First-principles data

## Co₃Ni intermetallic in Pm3̄m, No. 221, P = 1.5 GPa
MEAM (force field) results
lowest Γ-point phonon frequency excluding acoustic modes (imaginary reported as negative): 210.8 cm^-1

## titanium tin selenide (TiSn₃Se₈) in P2/m, No. 10
r²SCAN+D3(BJ) results
lowest Γ-point phonon frequency excluding acoustic modes (imaginary reported as negative): -87.92 cm^-1